Computed values

formula & space group & theory & result \\
\hline
In1 N1 Y3 & P63/mmc & r2SCAN & imaginary part of the interband dielectric function at 0.5 eV 23; imaginary part of the interband dielectric function at 0.75 eV 16; imaginary part of the interband dielectric function at 1 eV 23; imaginary part of the interband dielectric function at 1.25 eV 31; imaginary part of the interband dielectric function at 1.5 eV 20; imaginary part of the interband dielectric function at 2 eV 15 \\
Ba1 Sr2 Zn4 & Immm & r2SCAN & imaginary part of the interband dielectric function at 3 eV 3.3; imaginary part of the interband dielectric function at 5 eV 3.1 \\